{"formula": "Ta2SnC", "sg": "P6_3/mmc, No. 194", "case": "spin-orbit: if heavy", "xc": "Eliashberg theory (on r2SCAN's linear response, with PBEsol's spin-orbit correction)", "ξ_clean (r²SCAN, incl. spin-orbit coupling correction, if any) [nm]": 651, "r2SCAN λ⟨ω²⟩ with spin-orbit correction where applied [meV²]": 451}